Simulation summary

1. Na3Cr3NbS8 (space group R-3m): r²SCAN energy above hull 47 meV/atom, cohesive energy 4.13 eV/atom, states at Fermi level 0.18 per eV per atom, unenhanced Sommerfeld coefficient 6.3 mJ/(mol K²), density 3.35 g/cm³
2. ScRhSn (space group No. 62): PBEsol+DMFT electronic heat capacity coefficient γ 2.442 mJ/(mol K²)
3. Ca4Ni3Cu (space group Pmm2): r²SCAN energy above hull 41 meV/atom, cohesive energy 3.34 eV/atom, states at Fermi level 0.55 per eV per atom, unenhanced Sommerfeld coefficient 10.48 mJ/(mol K²), density 3.74 g/cm³
4. CoAu3 (space group Pm-3m), on the lattice of CoPt3: PBEsol+DMFT electronic heat capacity coefficient γ 29.152 mJ/(mol K²)
5. Hf2Ir5Ga (space group No. 55): r²SCAN energy above hull 0.0 meV/atom, cohesive energy 7.30 eV/atom, states at Fermi level 0.47 per eV per atom, unenhanced Sommerfeld coefficient 8.80 mJ/(mol K²), density 18.71 g/cm³, formation energy with spin-orbit coupling -0.887 eV/atom
6. TiCu2Al (space group No. 194): PBEsol+DMFT electronic heat capacity coefficient γ 4.600 mJ/(mol K²)
7. Ba2Zn2F9 (space group No. 62): r²SCAN energy above hull 0.0 meV/atom, cohesive energy 4.32 eV/atom, states at Fermi level 0.28 per eV per atom, unenhanced Sommerfeld coefficient 8.6 mJ/(mol K²), density 5.20 g/cm³
8. CoNiSb6 (space group C2/m): r²SCAN energy above hull 16 meV/atom, cohesive energy 3.21 eV/atom, states at Fermi level 0.40 per eV per atom, unenhanced Sommerfeld coefficient 7.44 mJ/(mol K²), density 7.42 g/cm³, formation energy with spin-orbit coupling -0.123 eV/atom
9. Ir2RhZn (space group I-4m2): PBEsol+DMFT electronic heat capacity coefficient γ 5.724 mJ/(mol K²)
10. Ta4Zn3 (space group No. 191): r²SCAN energy above hull 0.0 meV/atom, cohesive energy 5.31 eV/atom, states at Fermi level 0.37 per eV per atom, unenhanced Sommerfeld coefficient 6.09 mJ/(mol K²), density 13.73 g/cm³, formation energy with spin-orbit coupling -0.127 eV/atom
11. BaCuZnP2 (space group No. 12): r²SCAN energy above hull 94 meV/atom, cohesive energy 3.49 eV/atom, states at Fermi level 0.30 per eV per atom, unenhanced Sommerfeld coefficient 3.50 mJ/(mol K²), density 5.01 g/cm³
12. TaVGe (space group No. 129): r²SCAN energy above hull 43 meV/atom, cohesive energy 5.93 eV/atom, states at Fermi level 0.46 per eV per atom, unenhanced Sommerfeld coefficient 3.24 mJ/(mol K²), density 11.12 g/cm³, formation energy with spin-orbit coupling -0.432 eV/atom
13. Ag2CdGeTe3Se (space group No. 8): r2SCAN+rVV10 isochoric heat capacity (50 K) 100.0 J/(mol K), isochoric heat capacity (100 K) 156.0 J/(mol K), isochoric heat capacity (200 K) 186.4 J/(mol K), isochoric heat capacity (298 K) 193.6 J/(mol K), isochoric heat capacity (600 K) 197.6 J/(mol K), isochoric heat capacity (1000 K) 199.2 J/(mol K)
14. MnNiPdGa (space group F-43m): r²SCAN energy above hull 65 meV/atom, cohesive energy 4.14 eV/atom, states at Fermi level 0.57 per eV per atom, unenhanced Sommerfeld coefficient 5.40 mJ/(mol K²), density 8.98 g/cm³
15. HfInH (space group No. 187): r²SCAN energy above hull 0.0 meV/atom, cohesive energy 4.13 eV/atom, states at Fermi level 0.26 per eV per atom, unenhanced Sommerfeld coefficient 1.86 mJ/(mol K²), density 10.34 g/cm³, formation energy with spin-orbit coupling -0.430 eV/atom
16. Li2TaNbO6 (space group No. 146): r²SCAN volume at 300 K 10.72 Å³/atom, density at 300 K 5.95 g/cm³, static bulk modulus 124 GPa, bulk modulus at 0 K 118 GPa, bulk modulus at 300 K 115 GPa, heat capacity at constant pressure at 300 K 193 J/(mol K)